r2SCAN gives AgMg5Se6 (C2/m) an ε″ (interband, 3 eV) of 0.16 and an ε″ (interband, 5 eV) of 8.7.

r2SCAN predicts that orthorhombic BaCuV2O7 (Pnma, #62) has a shear modulus of 35.1 GPa, an elastic modulus (E) of 92.4 GPa, a Poisson's coefficient ν of 0.31, a density ρ of 4.45 g/cc, an inverse volume compressibility of 80.7 GPa and a universal anisotropic index of 1.8.